formula & method & unit cell volume [Å³] \\
\hline
Pd4Se (tetragonal, P-421c, Z = 2) & experiment & 154.6 \\